DFT results

When Mo (Im-3m) is measured, the C44 is 111 GPa (single crystal, 298 K).
Q: What does PBEsol give for body-centered cubic Mo?
A: The elastic modulus C$_{33}$ is 500 GPa, the elastic modulus C$_{44}$ is 107 GPa and the elastic modulus C$_{66}$ is 107 GPa.